Simulation summary

crystal, symmetry, case, method, remark, result
RTP (rubidium titanyl phosphate), -, Rb self-interstitial (Rb_i), r²SCAN with HSE06 band edges, further charges may be stable, emission linewidth at room temperature for hole capture by the 0 charge state 0.72 eV
indium gallium zinc oxide, R3m, Nb dopant on a Zn site (NbZn), r²SCAN with HSE06 band edges, further charges may be stable, emission linewidth at room temperature for hole capture by the +2 charge state 0.66 eV